DFT results

Task: estimate the PBEsol result for AgTlS in Pnma.
Answer: volume of the unit cell 275.7 Å³ and number of atoms in the cell 12